DFT results

formula  symmetry  method  result
WAlO₄  Immm, No. 71  r²SCAN  unit cell volume (Z = 8) 488.6 Å³
Cs₄Mg₃F₁₀  Cmce, No. 64  r²SCAN  unit cell volume 1216 Å³; number of atoms in the cell 68; volume per atom 17.88 Å³
GaC₆  P6/mmm, No. 191  PBE  volume of the unit cell (7 atoms) 101.4 Å³
LiTm₂AsS₂  P-3m1, No. 164  r²SCAN  unit cell volume 126.1 Å³; number of formula units Z 1
Sr₄PbO₅  P2₁/m, No. 11  r²SCAN+rVV10  cell volume V (Z = 2) 341.8 Å³
FrRb2GeF7  P4/mbm  r²SCAN  unit cell volume 402.4 Å³; number of formula units Z 2
Zr₂Al₃C₄  P6₃/mmc, No. 194  r²SCAN+rVV10  unit cell volume (Z = 2) 214.9 Å³; volume per atom 11.94 Å³
Ga₄AlN₅  I-4m2, No. 119  SevenNet-l3i5 (machine-learned potential)  unit-cell volume 230.3 Å³; number of formula units Z 2
wurtzite aluminum arsenide  -  RPBE+D3  unit cell volume 92.97 Å³; number of atoms in the cell 4
thallium(I) oxide  R-3m, No. 166  rev-vdW-DF2  unit cell volume (hexagonal axes, 18 atoms) 423.2 Å³
Ag₂H₂OSe  Pm, No. 6  PBEsol  unit cell volume (Z = 1) 87.43 Å³
Li₁₁Nb₃WO₁₅(O₂)  Cm, No. 8  HSE06  cell volume (Z = 2) 615.0 Å³
ZrCoP  F-43m, No. 216  LDA  unit-cell volume 175.4 Å³; number of formula units Z 4; volume per atom 14.62 Å³
Li3Be2In2F13  P312  r²SCAN  cell volume (20 atoms) 262.8 Å³
BaLu₂O₄  Pnma, No. 62  r²SCAN  unit-cell volume (28 atoms) 415.2 Å³; volume per atom 14.83 Å³
AgIn₂SbTe₂  Cmc2₁, No. 36  PBEsol  volume of the conventional unit cell 813.4 Å³; number of atoms in the cell 24
Y₃C₂  P-3m1, No. 164  MS-B86bl  unit cell volume (5 atoms) 107.2 Å³
ordered W₂Al₀.₂₅Ga₀.₇₅  Immm, No. 71  r²SCAN  volume of the unit cell (24 atoms) 370.9 Å³; volume per atom 15.45 Å³
TmYb₂(BO₃)₂  C2/m, No. 12  r²SCAN  cell volume V (22 atoms) 246.4 Å³
Sc₃B₅As₈  Pm, No. 6  PET-MAD-S 1.6 (machine-learned potential)  cell volume 281.5 Å³; number of atoms in the cell 16
CaCu4Be  P-6m2  r²SCAN  volume of the unit cell (Z = 1) 85.08 Å³
μ-phase Ta₇Ni₆  -  PBE  unit-cell volume (hexagonal axes) 568.2 Å³; number of formula units Z 3
Hf2PdNi3Al2  P-4m2  PBEsol  unit cell volume (8 atoms) 114.4 Å³
sodium chloride  -  BEEF-vdW  volume of the unit cell (Z = 4) 186.1 Å³